Calculated properties

When CrZr2NbN4 (I-4m2, #119) (alternating spin-up and spin-down (001) planes) is calculated with r2SCAN, the total magnetic moment per atom is 0.00 μB/atom.

We ran r2SCAN on V10Mo (C2/m, #12) and found that its total magnetic moment per atom is 0.00 μB/atom.

When MnAu2Ag6 (P-1, #2) is calculated with HISS, the total magnetic moment per atom is 0.52 μB/atom.

When AgNpO4 (P21/c, #14) is calculated with r2SCAN, the total magnetic moment per atom is 0.00 μB/atom.

When NaLiBeF4 (Cmcm, #63) is calculated with r2SCAN, the total magnetic moment per atom is 0.00 μB/atom.

When FePd14Al (P4/mmm, #123) is calculated with r2SCAN, the total magnetic moment per atom is 0.40 μB/atom.

We ran r2SCAN+rVV10 on CuMgBeInTe4 (I-4, #82) and found that its total magnetic moment per atom is 0.00 μB/atom.

We ran PBEsol on TbYCuInC (Pmmm, #47) (periodic 1/1 multilayer) and found that its total magnetic moment per atom is 1.23 μB/atom.

We ran r2SCAN+rVV10 on In6Ga4Te25 (P4/m, #83) and found that its total magnetic moment per atom is 0.00 μB/atom.

We ran r2SCAN on TiCu4Sn (F-43m, #216) and found that its total magnetic moment per atom is 0.31 μB/atom.

We ran r2SCAN on Ag2MnInS4 (I-4, #82) and found that its total magnetic moment per atom is 0.50 μB/atom.

When Ca8Mn3N8 (C2/m, #12) is calculated with r2SCAN, the total magnetic moment per atom is 0.05 μB/atom.

When Cu2InGaSe4 (I-4, #82) is calculated with r2SCAN, the total magnetic moment per atom is 0.00 μB/atom.

When NiRu (P4/mmm) is calculated with r2SCAN, the total magnetic moment per atom is 0.00 μB/atom.

We ran r2SCAN on Sr3N2 (strontium nitride) (R-3c, #167) and found that its total magnetic moment per atom is 0.00 μB/atom.

When Ba3Ta4O12 (P4/mmm, #123) is calculated with r2SCAN, the total magnetic moment per atom is 0.00 μB/atom.